{"formula": "Zr3Au/SiGe (110) Schottky junction", "xc": "r2SCAN with HSE06 band edges", "remark": "this method failed its lab check", "Ec − EF at the interface [eV]": 0.56, "EF − Ev at the interface [eV]": 0.47}
{"formula": "C4H14N12O2", "sg": "P21/c", "xc": "r2SCAN+rVV10", "C 2p electron count per atom (filled states)": 2.0, "VBM-referenced center of mass of the occupied C 2p partial DOS [eV]": -6.42, "H 1s electron count per atom (filled states)": 0.4, "VBM-referenced center of mass of the occupied H 1s partial DOS [eV]": -7.66, "O 2p electron count per atom (filled states)": 5.0, "VBM-referenced center of mass of the occupied O 2p partial DOS [eV]": -4.39}
{"formula": "CaBi2O4", "sg": "C2/c", "case": "N_O, site 8f at 0.22 0.18 0.16, in the growth that favours it most", "xc": "r2SCAN with HSE06 band edges", "formation energy (EF = Eg/2) [eV]": 3.28}
{"formula": "SrTiF5", "sg": "C2/c", "case": "at 3 GPa", "xc": "r2SCANh", "largest single-site spin moment (m_max) [μ_B]": 0.756}
{"formula": "Cr2Ni9Zn", "sg": "P4/mmm", "xc": "r²SCAN", "elastic tensor component C11 [GPa]": 269, "elastic tensor component C12 [GPa]": 160, "elastic tensor component C13 [GPa]": 150, "elastic tensor component C33 [GPa]": 268, "elastic tensor component C44 [GPa]": 135, "elastic tensor component C66 [GPa]": 143}
{"formula": "Rb3Na2ScF9", "sg": "P-3m1", "xc": "r²SCAN", "ΔHf [eV/atom]": -3.2}
{"formula": "Ni5CuGa2", "sg": "Pbam", "xc": "r²SCAN", "principal EFG component Vzz at the Cu site [×10²¹ V/m²]": -3.81, "EFG asymmetry parameter η at the Cu site": 0.17, "Cu NQCC (absolute value) [MHz]": 20.3, "highest-frequency Cu NQR line [MHz]": 10.2, "principal EFG component Vzz at the Ga site [×10²¹ V/m²]": -0.41, "EFG asymmetry parameter η at the Ga site": 0.81}
{"formula": "Ba2Sr2BiSbTe", "sg": "P212121", "case": "light: sun, lifetime: 1, gap: HSE06, bands: semilocal", "xc": "a photovoltaic cell's simulation (drift-diffusion, with HSE06's gap and AMSET on r2SCAN's bands)", "open-circuit photovoltage under sunlight [V]": 0.77, "short-circuit current per unit incident power under solar illumination [mA/W]": 273, "J–V curve fill factor under solar irradiation [%]": 78}
{"formula": "Zn4As", "sg": "Pm-3m", "xc": "LDA", "mean density of states in a window of roughly ±0.2 eV centred on EF [states/eV per atom]": 0.355}
{"formula": "Rb2KPaS4", "sg": "P2/m", "xc": "HSE06", "calculated energy gap [eV]": 2.8}
{"formula": "NaNp2Cl8", "sg": "P-1", "xc": "HSE06", "calculated direct band gap [eV]": 0.44}
{"formula": "YRhIr2B2", "sg": "Cmmm", "xc": "r²SCAN", "Y 4d electron count per atom (filled states)": 2.0, "DOS-weighted average of E − EF over occupied Y 4d states [eV]": -3.15, "Rh 4d electron count per atom (filled states)": 8.2, "DOS-weighted average of E − EF over occupied Rh 4d states [eV]": -3.32, "Ir 5d electron count per atom (filled states)": 7.8, "DOS-weighted average of E − EF over occupied Ir 5d states [eV]": -3.71}
{"formula": "GaAl2BSb4", "sg": "Pm", "xc": "optPBE-vdW", "lowest zone-center optical phonon frequency (negative if imaginary) [cm^-1]": 52.79}
{"formula": "Gd4Zr3O12(1-20)", "sg": "P-1", "case": "O-terminated, with O and 2 O beneath", "xc": "r²SCAN", "site-projected magnetic moment of the outermost Gd atoms [μ_B]": 6.84}
{"formula": "LiLu2Mg2AsS4", "sg": "C2/m", "xc": "r²SCAN", "density [g/cc]": 5.12, "energy relative to competing phases [meV per atom]": 63, "energy of cohesion [eV/atom]": 4.62}
{"formula": "BaMgB12", "sg": "Fm-3m", "xc": "r²SCAN", "E_hull [meV per atom]": 79, "energy of cohesion [eV/atom]": 5.83, "density [g/cc]": 3.29}